{"compound": "CaF6MgSr", "space_group": "P-31c, No. 163", "method": "DFT (r2SCAN)", "principal EFG component V_zz at the F site [×10²¹ V/m²]": 2.34, "(V_xx − V_yy)/V_zz at the F site": 0.98}
{"compound": "AgCa2Cu2", "space_group": "P4/mbm, No. 127", "method": "DFT (r2SCAN)", "unscreened intraband plasma energy [eV]": 4.80, "lowest principal unscreened plasma frequency [eV]": 4.74, "ħω of the lowest plasmon [eV]": 9.90, "−ε_1/ε_2 at 633 nm": 1.6, "opaque-surface solar absorptance α_sol [%]": 29, "fraction of daylight transmitted by a 10-nm-thick film [%]": 44}